Computed values

compound & space group & method & mean distance from the Ti site to its 10 nearest neighbours [Å] \\
\hline
monoclinic TiTaGe₂Si₂ & C2/m & DFT (r2SCAN) & 2.749 \\